Simulation summary

crystal; space group; method; formation energy [eV/atom]
Ba2Be3O5; No. 150; r2SCAN; -2.91